DFT results

| Formula | Space group | Functional | Result |
|---|---|---|---|
| Mn2NiRhN | No. 123 | r2SCAN | 2p-projected electron count per N site in the occupied bands 4.4; centroid of the occupied N 2p PDOS (E_F = 0) -6.07 eV |
| TaNb(PO4)3 | No. 161 | r2SCAN | 2p-projected electron count per O site in the occupied bands 4.8; oxygen 2p band centre (filled states only, valence band top at zero) -6.49 eV |